Calculated properties

| Compound | Space group | Method | Result |
|---|---|---|---|
| palladium(II) selenide | No. 135 | SCAN | unit-cell volume (48 atoms) 951.4 Å³ |
| ScZrTi2P2 | No. 107 | PBEsol | unit cell volume (Z = 2) 191.9 Å³; volume per atom 15.99 Å³ |